## Tl$_4$TeO$_5$ in P-1, No. 2
r2SCAN results
electrons per atom (filled shells, Tl 6s): 1.6
band centre from the valence band top (filled shells, Tl 6s): -3.70 eV
electrons per atom (filled shells, Tl 6p): 0.8
band centre from the valence band top (filled shells, Tl 6p): -3.17 eV
electrons per atom (filled shells, Te 5s): 0.7
band centre from the valence band top (filled shells, Te 5s): -9.67 eV

## KNaPH in P3m1, No. 156
r2SCAN results
hole mass (harmonic mean over directions): 1.070 m_e

## BaPt$_2$As$_2$(100) in I4/mmm, No. 139, t$_{film}$ = 6.7 Å
MACE-MPA-0 (machine-learned potential) results
surface energy: 0.65 J/m²

## NbFePt$_4$ in C2/m, No. 12
r2SCAN results
states at Fermi level with spin-orbit coupling: 0.57 per eV per atom
cohesive energy with spin-orbit coupling: 5.75 eV/atom

## InSiTe3 in P-31m, +1.6% biaxial strain in the (0001) plane
HSE06+D3 results
remark: without LO-TO splitting
top optical phonon: 499 cm⁻¹

## FeRhCu in P4/nmm, No. 129
r2SCAN results
volume: 12.6 Å³ per atom

## MgSn(PO$_4$)$_2$ in C2/m, No. 12, electron carriers
HSE06 + SOC results
Seebeck coefficient at 900 K (doping 1e+18 per cm³): -565 μV/K
Seebeck coefficient at 900 K (doping 1e+19 per cm³): -368 μV/K
Seebeck coefficient at 900 K (doping 1e+20 per cm³): -183 μV/K
Seebeck coefficient at 900 K (doping 1e+21 per cm³): -61 μV/K

## C$_8$H$_{20}$Br$_2$CoN$_4$O$_4$ in P2$_1$/c, No. 14
r2SCAN+rVV10 shifted to the HSE06 gap results
onset of direct absorption at 1 per μm: 4.97 eV
calculated onset above band gap: 0.89 eV
onset of direct absorption at 10 per μm: 6.35 eV
direct absorption at 589 nm: 0.00 per μm
efficiency of an ideal solar cell 0.5 μm thick by direct absorption: 0.0 %

## K5AuAs2 in P63/mmc
r2SCAN+rVV10 results
net moment: 0.00 μB per atom

## MnRu2As in P4/mmm, neutral As-on-Ru antisite, 32-atom cell
r2SCAN results
mean outward shift of the defect site's first shell of neighbours: 0.055 Å
largest shift of a host atom: 0.179 Å

## Sm$_2$Cu$_2$In in P4/mbm, No. 127
r2SCAN results
plasma frequency: 3.54 eV
rms Fermi velocity: 3.75 ×10⁵ m/s
resistivity times mean free path: 15.8 ×10⁻¹⁶ Ω m²
lowest plasma frequency: 3.06 eV
highest plasma frequency: 4.35 eV
resistivity times mean free path along best axis: 11.5 ×10⁻¹⁶ Ω m²

## La$_6$RuBi$_2$ in P-62m, No. 189
r2SCAN+rVV10 results
resistivity times mean free path along worst axis: 48.7 ×10⁻¹⁶ Ω m²
spin polarisation of current: 4 %

## InNF in C2/m
r2SCAN+rVV10 results
remark: has imaginary modes
most imaginary phonon frequency: -97 cm-1
highest phonon frequency: 2391 cm-1

## ScMg$_3$Zn$_8$ in P3m1, No. 156
r2SCAN results
states at the Fermi level: 0.31 per eV per atom

## WPdPt$_6$ in P4/mmm, No. 123
r2SCAN results
nearest neighbours (Pt–Pt): 2.73 Å
nearest neighbours (W–Pt): 2.73 Å
nearest neighbours (Pd–Pt): 2.79 Å

## Y$_2$MoO$_3$(SeO$_3$)$_3$ in P-1, No. 2, oxygen vacancy, Wyckoff position 2i (0.04, 0.19, 0.39)
r2SCAN with HSE06 band edges results
remark: further charges may be stable
transition level above valence band (+2/+1): 1.70 eV
transition level below conduction band (+2/+1): 2.48 eV
transition level above valence band (+1/0): 2.14 eV
transition level below conduction band (+1/0): 2.05 eV